Crystal & Symmetry & Theory & Remark & Result \\
\hline
YbGaAl & P63/mmc & r2SCAN & - & unit cell volume (6 atoms) 122.2 Å³ \\
tetragonal NiCrBaAs2 & I-4m2 & r2SCAN & doubtful & unit cell volume (10 atoms) 210.9 Å³ \\